| crystal | symmetry | functional | result |
|---|---|---|---|
| hexagonal BLaPt4 | P6/mmm | r²SCAN | ΔE_hull 3 meV per atom; cohesive energy per atom 6.36 eV/atom; N(EF) 0.28 per eV per atom; Sommerfeld constant without mass enhancement 3.96 mJ/(mol K²); density ρ 15.39 g/cm³; ΔHf (incl. SOC) -0.853 eV/atom |
| Pt6AuAl | P4/mmm | r²SCAN | ΔE_hull 44 meV per atom; cohesive energy per atom 5.47 eV/atom; N(EF) 1.01 per eV per atom; Sommerfeld constant without mass enhancement 18.96 mJ/(mol K²); density ρ 18.96 g/cm³; ΔHf (incl. SOC) -0.316 eV/atom |
| Hf2MnB2 | P4/mbm | r²SCAN | ΔE_hull 63 meV per atom; cohesive energy per atom 6.30 eV/atom; N(EF) 0.28 per eV per atom; Sommerfeld constant without mass enhancement 3.30 mJ/(mol K²); density ρ 11.71 g/cm³; ΔHf (incl. SOC) -0.641 eV/atom |
| hexagonal Gd7Rh3 | P6_3mc | r²SCAN | ΔE_hull 0.0 meV per atom; cohesive energy per atom 5.01 eV/atom; N(EF) 0.78 per eV per atom; Sommerfeld constant without mass enhancement 18.4 mJ/(mol K²); density ρ 8.88 g/cm³ |
| TiMnRhIr | F-43m | r²SCAN | ΔE_hull 0.0 meV per atom; cohesive energy per atom 5.90 eV/atom; N(EF) 0.21 per eV per atom; Sommerfeld constant without mass enhancement 1.96 mJ/(mol K²); density ρ 11.46 g/cm³; ΔHf (incl. SOC) -0.771 eV/atom |
| orthorhombic BeRb2S4V | Fddd | r2SCAN+rVV10 | ΔE_hull 56 meV per atom; cohesive energy per atom 4.15 eV/atom; N(EF) 0.33 per eV per atom; Sommerfeld constant without mass enhancement 6.16 mJ/(mol K²); density ρ 2.89 g/cm³ |
| BaMg6Al2 | P4/mmm | r²SCAN | ΔE_hull 18 meV per atom; cohesive energy per atom 2.26 eV/atom; N(EF) 0.37 per eV per atom; Sommerfeld constant without mass enhancement 7.92 mJ/(mol K²); density ρ 2.47 g/cm³ |
| monoclinic In5Pt | P2_1/m | r²SCAN | ΔE_hull 55 meV per atom; cohesive energy per atom 3.20 eV/atom; N(EF) 0.39 per eV per atom; Sommerfeld constant without mass enhancement 5.46 mJ/(mol K²); density ρ 9.05 g/cm³; ΔHf (incl. SOC) -0.246 eV/atom |
| MnCoB2 | Amm2 | r²SCAN | ΔE_hull 64 meV per atom; cohesive energy per atom 5.40 eV/atom; N(EF) 0.40 per eV per atom; Sommerfeld constant without mass enhancement 3.76 mJ/(mol K²); density ρ 6.82 g/cm³ |
| monoclinic Ag3Ca2Ga | Cm | r²SCAN | ΔE_hull 23 meV per atom; cohesive energy per atom 2.95 eV/atom; N(EF) 0.55 per eV per atom; Sommerfeld constant without mass enhancement 7.80 mJ/(mol K²); density ρ 5.83 g/cm³ |
| MoPdPt4 | C2/m | r²SCAN | ΔE_hull 40 meV per atom; cohesive energy per atom 5.61 eV/atom; N(EF) 1.04 per eV per atom; Sommerfeld constant without mass enhancement 14.64 mJ/(mol K²); density ρ 17.98 g/cm³; ΔHf (incl. SOC) -0.190 eV/atom |
| tetragonal Au3MgPd4 | I4/mmm | r²SCAN | ΔE_hull 11 meV per atom; cohesive energy per atom 3.87 eV/atom; N(EF) 0.35 per eV per atom; Sommerfeld constant without mass enhancement 6.48 mJ/(mol K²); density ρ 13.54 g/cm³; ΔHf (incl. SOC) -0.334 eV/atom |
| trigonal Cu2F9HgTl3 | P-3m1 | r²SCAN | ΔE_hull 32 meV per atom; cohesive energy per atom 3.32 eV/atom; N(EF) 0.13 per eV per atom; Sommerfeld constant without mass enhancement 4.7 mJ/(mol K²); density ρ 8.19 g/cm³; ΔHf (incl. SOC) -1.783 eV/atom |
| hexagonal BaCu3Te3 | P6_3/m | r2SCAN+rVV10 | ΔE_hull 72 meV per atom; cohesive energy per atom 3.75 eV/atom; N(EF) 0.50 per eV per atom; Sommerfeld constant without mass enhancement 8.33 mJ/(mol K²); density ρ 6.11 g/cm³; ΔHf (incl. SOC) -0.582 eV/atom |
| NaAgRhCl6 | P-31c | r²SCAN | ΔE_hull 60 meV per atom; cohesive energy per atom 2.88 eV/atom; N(EF) 0.51 per eV per atom; Sommerfeld constant without mass enhancement 10.80 mJ/(mol K²); density ρ 3.65 g/cm³ |
| YMgCo | C2/m | r²SCAN | ΔE_hull 70 meV per atom; cohesive energy per atom 3.57 eV/atom; N(EF) 0.59 per eV per atom; Sommerfeld constant without mass enhancement 4.17 mJ/(mol K²); density ρ 4.37 g/cm³ |
| orthorhombic Ga4RhY | Pmma | r²SCAN | ΔE_hull 90 meV per atom; cohesive energy per atom 4.13 eV/atom; N(EF) 0.32 per eV per atom; Sommerfeld constant without mass enhancement 4.56 mJ/(mol K²); density ρ 7.36 g/cm³ |
| hexagonal FeIn2Y6 | P-62m | r²SCAN | ΔE_hull 36 meV per atom; cohesive energy per atom 4.10 eV/atom; N(EF) 0.64 per eV per atom; Sommerfeld constant without mass enhancement 13.59 mJ/(mol K²); density ρ 5.38 g/cm³ |
| cubic AgIrSc2 | Fm-3m | r²SCAN | ΔE_hull 14 meV per atom; cohesive energy per atom 5.22 eV/atom; N(EF) 0.52 per eV per atom; Sommerfeld constant without mass enhancement 4.88 mJ/(mol K²); density ρ 9.02 g/cm³; ΔHf (incl. SOC) -0.702 eV/atom |
| tetragonal GeIn2La | P4mm | r²SCAN | ΔE_hull 8 meV per atom; cohesive energy per atom 3.73 eV/atom; N(EF) 0.31 per eV per atom; Sommerfeld constant without mass enhancement 2.88 mJ/(mol K²); density ρ 6.98 g/cm³ |
| tetragonal In2IrPd | P4/mmm | r²SCAN | ΔE_hull 55 meV per atom; cohesive energy per atom 4.35 eV/atom; N(EF) 0.38 per eV per atom; Sommerfeld constant without mass enhancement 3.56 mJ/(mol K²); density ρ 12.84 g/cm³; ΔHf (incl. SOC) -0.329 eV/atom |
| monoclinic Bi4Pt2Rh | C2/m | r²SCAN | ΔE_hull 0.0 meV per atom; cohesive energy per atom 3.96 eV/atom; N(EF) 0.44 per eV per atom; Sommerfeld constant without mass enhancement 7.21 mJ/(mol K²); density ρ 13.01 g/cm³; ΔHf (incl. SOC) -0.164 eV/atom |
| orthorhombic CuV2Zn | Pmma | r²SCAN | ΔE_hull 5 meV per atom; cohesive energy per atom 3.73 eV/atom; N(EF) 0.55 per eV per atom; Sommerfeld constant without mass enhancement 5.16 mJ/(mol K²); density ρ 7.45 g/cm³ |
| orthorhombic IrNi2 | Cmcm | r²SCAN | ΔE_hull 47 meV per atom; cohesive energy per atom 5.44 eV/atom; N(EF) 1.28 per eV per atom; Sommerfeld constant without mass enhancement 9.09 mJ/(mol K²); density ρ 14.39 g/cm³; ΔHf (incl. SOC) 0.021 eV/atom |
| Sr2Cu3AuAs4 | P-4m2 | r²SCAN | ΔE_hull 36 meV per atom; cohesive energy per atom 3.61 eV/atom; N(EF) 0.37 per eV per atom; Sommerfeld constant without mass enhancement 8.8 mJ/(mol K²); density ρ 7.37 g/cm³; ΔHf (incl. SOC) -0.592 eV/atom |
| tetragonal Al4CuY5 | P4/mmm | r²SCAN | ΔE_hull 53 meV per atom; cohesive energy per atom 4.27 eV/atom; N(EF) 0.62 per eV per atom; Sommerfeld constant without mass enhancement 14.6 mJ/(mol K²); density ρ 4.46 g/cm³ |
| trigonal Mg3TiZn8 | P3m1 | r²SCAN | ΔE_hull 32 meV per atom; cohesive energy per atom 1.96 eV/atom; N(EF) 0.35 per eV per atom; Sommerfeld constant without mass enhancement 9.8 mJ/(mol K²); density ρ 5.67 g/cm³ |
| monoclinic As5PSc6 | C2/m | r²SCAN | ΔE_hull 3 meV per atom; cohesive energy per atom 5.10 eV/atom; N(EF) 0.11 per eV per atom; Sommerfeld constant without mass enhancement 3.0 mJ/(mol K²); density ρ 4.62 g/cm³ |
| monoclinic Ge2IrNi | P2_1/m | r²SCAN | ΔE_hull 15 meV per atom; cohesive energy per atom 5.21 eV/atom; N(EF) 0.21 per eV per atom; Sommerfeld constant without mass enhancement 1.96 mJ/(mol K²); density ρ 11.23 g/cm³; ΔHf (incl. SOC) -0.313 eV/atom |
| HfTi4Se8 | R-3m | r²SCAN | ΔE_hull 47 meV per atom; cohesive energy per atom 4.84 eV/atom; N(EF) 0.43 per eV per atom; Sommerfeld constant without mass enhancement 13.1 mJ/(mol K²); density ρ 5.88 g/cm³; ΔHf (incl. SOC) -1.355 eV/atom |
| rhombohedral AsSb3Te4Y8 | R-3m | r2SCAN+rVV10 | ΔE_hull 12 meV per atom; cohesive energy per atom 5.09 eV/atom; N(EF) 0.41 per eV per atom; Sommerfeld constant without mass enhancement 15.4 mJ/(mol K²); density ρ 6.02 g/cm³; ΔHf (incl. SOC) -1.576 eV/atom |
| cubic AlCoCuSc | F-43m | r²SCAN | ΔE_hull 29 meV per atom; cohesive energy per atom 4.46 eV/atom; N(EF) 0.44 per eV per atom; Sommerfeld constant without mass enhancement 4.16 mJ/(mol K²); density ρ 5.64 g/cm³ |